Formula  Symmetry  Method  Remark  Result
TiSn2O4  P42/mbc, #135  r2SCAN with spin–orbit coupling  The undoped crystal's own electrons and holes change the coefficient by 10 μV/K or more up to 10¹⁸ per cm³ at 900 K, and the second set's often at heavier doping and lower temperature too. Those values hang on the gap, and on giving electrons and holes the same relaxation time. r2SCAN usually makes a gap too narrow  intrinsic σ/τ at 600 K 6.6e-05 ×10¹⁸ per Ω m s; intrinsic σ/τ at 900 K 0.0058 ×10¹⁸ per Ω m s
GeSb2Se4  R-3m, #166  r2SCAN with spin–orbit coupling  The undoped crystal's own electrons and holes change the coefficient by 10 μV/K or more up to 10¹⁹ per cm³ at 600 K and up to 10¹⁹ at 900 K, and the second set's often at heavier doping and lower temperature too. Those values hang on the gap, and on giving electrons and holes the same relaxation time. r2SCAN usually makes a gap too narrow. HSE06 gives these bands a gap of 0.30 eV  a-axis electrical conductivity per relaxation time σ/τ of the undoped material at 300 K 0.016 ×10¹⁸ per Ω m s; a-axis electrical conductivity per relaxation time σ/τ of the undoped material at 600 K 0.36 ×10¹⁸ per Ω m s; a-axis electrical conductivity per relaxation time σ/τ of the undoped material at 900 K 1.6 ×10¹⁸ per Ω m s; σ_c/τ (undoped, 300 K) 0.0061 ×10¹⁸ per Ω m s; σ_c/τ (undoped, 600 K) 0.12 ×10¹⁸ per Ω m s; σ_c/τ (undoped, 900 K) 0.61 ×10¹⁸ per Ω m s